crystal; space group; functional; result
SnO; Pbcm, orthorhombic; r²SCAN+rVV10; "hole effective mass along the c axis 1.0 m₀; hole effective mass along [010] 2.1 m₀; mh* (∥ a) 2.5 m₀"
CsAlF₄·2H₂O; C2/c, monoclinic; DFT-r2SCAN; "hole mass 6° off [101] 6.9 m₀; hole effective mass along [010] 38 m₀"
Cu₂TlCs₃Br₈; P-3m1, trigonal; r²SCAN+rVV10; "hole effective mass in the ab plane 4.2 m₀; hole effective mass along the c axis 27 m₀"
Ag₂BaSiTeS₃; P1, triclinic; r²SCAN+rVV10; "hole mass 19° off [111] 0.31 m₀; mh* (12° from a) 0.42 m₀; hole mass 9° off [01−1] 0.91 m₀"
Cs₈OCl₃F₃; R-3m, rhombohedral; r²SCAN+rVV10; hole effective mass in the ab plane 17 m₀
pyrochroite MnO₂H₂; -; r²SCAN+U+rVV10; "hole effective mass in the ab plane 11 m₀; hole effective mass along the c axis 31 m₀"
LiNbO3-type TiZnO₃; -; DFT-r2SCAN; "hole effective mass in the ab plane 2.4 m₀; hole effective mass along the c axis 4.3 m₀"
C12H24Cl2CuMn2N4O8; P-1; r²SCAN+rVV10; mh* (∥ a) 10 m₀